Crystal & Space group & System & Method & Remark & Result & experiment \\
\hline
Pt4Rh4Nb & I4/mmm, no. 139 & - & DFT-r2SCAN & - & ⟨V_Bader⟩(Nb) 11.1 Å3; ⟨V_Bader⟩(Rh) 14.1 Å3; ⟨V_Bader⟩(Pt) 16.3 Å3 & - \\
cubic Li2S(110)/tetragonal AgInS2(110) interface & - & - & r2SCAN+rVV10 with HSE06 band edges & - & Ev(Li2S) - Ev(AgInS2) -0.977 eV; Ec(Li2S) - Ec(AgInS2) 1.89 eV & - \\
Y3Ir2In3 & P-62m & - & DFT-r2SCAN & - & average partial charge on yttrium by Bader partitioning 1.66 e; average partial charge on iridium by Bader partitioning -1.88 e; average partial charge on indium by Bader partitioning -0.40 e & - \\
skutterudite Fe4LaAs12 & - & - & DFT-r2SCAN & - & lanthanum electric field gradient (Vzz) 0.00 ×10²¹ V/m²; iron electric field gradient (Vzz) 2.11 ×10²¹ V/m²; asymmetry parameter η of the Fe EFG tensor 0.00; arsenic electric field gradient (Vzz) -15.3 ×10²¹ V/m²; asymmetry parameter η of the As EFG tensor 0.34; magnitude of the As quadrupole coupling constant 115 MHz & - \\
OsFeNbTaSb2 & Pmm2, no. 25 & (112) face, NSP calculation & DFT-r2SCAN & may be polar & surface energy σ 2.1 J m-2 & - \\
ZnBi2O4 & C2/m, no. 12 & - & DFT-HSE06 & - & theoretical smallest direct band-gap energy Eg,dir 3.39 eV; bandgap calculated with spin–orbit coupling (SOC) 2.91 eV; theoretical minimum vertical band gap in the presence of SOC 3.31 eV & - \\
GaTi2Si & P21/m, no. 11 & - & DFT-r2SCAN & - & ⟨V_Bader⟩(Ti) 11.2 Å3; ⟨V_Bader⟩(Ga) 19.2 Å3; ⟨V_Bader⟩(Si) 20.6 Å3 & - \\
Ac2SiI2 & R-3m, no. 166 & - & r2SCAN+rVV10 & - & DOS effective mass md* of the conduction band 2.6 m₀; NC (300 K) 1e+20 per cm³; energy separation between the two lowest conduction bands 1.97 eV; hole effective mass mp* 0.90 m₀; hole DOS effective mass 4.5 m₀; Nv at room temperature 2.4e+20 per cm³ & - \\
RuLaSrBaO6 & R3, no. 146 & uniaxial strain ∥ [11-20]: -1.5% & DFT-PBEsol & not the ground state & volume 15 Å3/atom & - \\
A15 trimolybdenum silicide & - & - & DFT-r2SCAN & - & r²SCAN fraction of the positive part of CTE(300 K) compensated by modes with γi < 0 0.00 %; orientationally averaged coefficient of linear thermal expansion αL at room temperature from fully quasiharmonic r²SCAN calculations 5.9 ppm/°C; high-temperature limit of αK_T calculated with r²SCAN 4.95 MPa/K & linear thermal expansion coefficient 7.11 10⁻⁶/K (cubic) \\
tetragonal SrMoO4(001)/tetragonal Ba2OTe(001) interface & - & - & r2SCAN+rVV10 & - & ideal work of separation 0.38 J m-2; shortest interatomic distance across the interface 2.86 Å; interface dipole barrier 0.12 eV & - \\
Cd3Tb & Cmcm, no. 63 & - & DFT-r2SCAN & - & unscreened Drude plasma frequency ħω_p 4.59 eV; lowest principal unscreened plasma frequency 3.92 eV; lowest plasmon energy ħω_pl 10.55 eV; localised surface plasmon Q factor (−ε1/ε2) for 633 nm light 0.51; fraction of incident sunlight absorbed by an opaque specimen 37 %; visible light transmittance of a 10 nm film 31 % & - \\